Simulation summary

We ran DFT (PBEsol) on rock-salt OZn (space group Fm3̄m) and found that its conventional cell volume (8 atoms) is 77.59 Å³.
We ran DFT (PBEsol) on KIrTe2 (space group P-3m1) and found that its unit-cell volume (4 atoms) is 110.5 Å³.
When Hf3ZrV4C6N2 (space group Pm) is calculated with DFT (r2SCAN), the conventional cell volume is 169.3 Å³, the number of formula units Z is 1 and the volume per atom is 10.58 Å³.
We ran PET-OMat-S (machine-learned potential) on W2MoCo2Si4 (space group P3m1) and found that its volume of the unit cell (9 atoms) is 135.9 Å³ and its volume per atom is 15.10 Å³.
We ran DFT (PBEsol) on InN₄ScY₂ (space group P4mm) and found that its volume of the unit cell is 105.4 Å³, its number of formula units Z is 1 and its volume per atom is 13.17 Å³.
When Sc2Cu3 (space group I4/mmm) is calculated with DFT (PBEsol), the volume of the unit cell (10 atoms) is 153.7 Å³.
We ran hybrid DFT (HSE06) on InGa2Al2P5 (space group Cm) and found that its unit cell volume is 428.0 Å³ and its number of formula units Z is 2.
When AsBr₂PPd₂ (space group P2₁) is calculated with DFT (PBE), the unit-cell volume is 274.9 Å³ and the number of formula units Z is 2.
We ran DFT (r2SCAN) on Ga₈NiY₂ (space group P4/mmm) and found that its unit-cell volume (11 atoms) is 196.4 Å³.
When O₈Si₃Sn (space group P3m1) is calculated with SevenNet-l3i5+D3(BJ) (machine-learned potential), the unit cell volume (12 atoms) is 235.6 Å³.
We ran MACE-MPA-0 (machine-learned potential) on Hf2SnGeO8 (space group Immm) and found that its cell volume (24 atoms) is 286.6 Å³.
We ran hybrid DFT (HSE06) on CaO₃Sn (space group Imma) and found that its volume of the conventional unit cell is 249.6 Å³ and its number of atoms in the cell is 20.
When Ba₂CaRuS₆ (space group I4/m) is calculated with DFT (PBEsol), the unit cell volume is 460.9 Å³ and the number of atoms in the cell is 20.
We ran SevenNet-0 (machine-learned potential) on Co₄FeNi₂Pd (space group Pm) and found that its volume of the conventional unit cell (8 atoms) is 91.83 Å³ and its volume per atom is 11.48 Å³.
When Al₃Ga₅O₁₂ (space group P1) is calculated with MACE-MPA-0 (machine-learned potential), the unit-cell volume (20 atoms) is 184.9 Å³.
When GaLaZn (space group Ima2) is calculated with DFT (r2SCAN), the volume of the unit cell (12 atoms) is 270.4 Å³.
We ran DFT-LDA on O₃Os (space group Pm3̄m) and found that its unit-cell volume is 50.77 Å³, its number of formula units Z is 1 and its volume per atom is 12.69 Å³.
We ran DFT (PBE) on HfZr4N5 (space group Immm) and found that its unit cell volume is 242.8 Å³ and its number of atoms in the cell is 20.
When GeHf (space group Cmcm) is calculated with DFT (r2SCAN), the unit-cell volume is 306.1 Å³, the number of formula units Z is 8 and the volume per atom is 19.13 Å³.
We ran DFT (r2SCAN) on chalcopyrite MgP₂Sn and found that its cell volume is 400.3 Å³ and its number of formula units Z is 4.
We ran DFT (r2SCAN) on GeTaY (space group P4/nmm) and found that its unit cell volume (Z = 2) is 126.4 Å³.
We ran DFT (r2SCAN) on AgAuIn₃Sn (space group Pmm2) and found that its unit cell volume (Z = 1) is 145.3 Å³.
We ran DFT (r2SCAN) on LiNaTe₂Zn (space group P3m1) and found that its volume of the unit cell is 131.3 Å³ and its number of formula units Z is 1.
We ran DFT (r2SCAN) on zircon LuO₄V and found that its conventional cell volume (24 atoms) is 306.0 Å³.
We ran EAM (force field) on Co₃PdTi₄ (space group R3̄m) and found that its cell volume (hexagonal axes) is 358.8 Å³ and its number of formula units Z is 3.
We ran r²SCAN+U on Li5Fe3(PO4)4 (space group P21/c) and found that its unit cell volume (Z = 2) is 578.5 Å³ and its volume per atom is 10.33 Å³.
We ran OFR2 on MoTi₅ (space group Cmmm) and found that its unit cell volume is 199.8 Å³ and its number of atoms in the cell is 12.
We ran DFT (PBEsol) on Cd₂Ti (space group P4/nmm) and found that its unit-cell volume (6 atoms) is 113.5 Å³.
When NiO₆Sm₂Sn (space group P4/mmm) is calculated with DFT (PBEsol), the unit cell volume is 119.7 Å³ and the number of formula units Z is 1.
When Fr4ICl3 (space group Cmmm) is calculated with r²SCAN+rVV10, the conventional cell volume (16 atoms) is 767.4 Å³.
We ran r²SCANh on LuO₂Tl (space group R3̄m) and found that its cell volume V (hexagonal axes) is 193.0 Å³ and its number of atoms in the cell is 12.
We ran hybrid DFT (HSE06) on GeMgNa₂O₄ (space group I4̄) and found that its unit-cell volume (16 atoms) is 212.8 Å³ and its volume per atom is 13.30 Å³.